DFT results

tetragonal Zr4CuGe [No. 97] by r2SCAN meta-GGA => unit cell volume 235.8 Å³, number of formula units Z 2
Ba7Al4Ge9 [Fmm2] by r²SCAN+rVV10 => unit cell volume (Z = 4) 2295 Å³
Ca2La2Ru [P4/mmm] by HSE06 hybrid DFT => unit cell volume 178.7 Å³, number of formula units Z 1, volume per atom 35.75 Å³
monoclinic TlSbO2 [No. 9] by r2SCAN meta-GGA => unit cell volume 335.5 Å³, number of formula units Z 4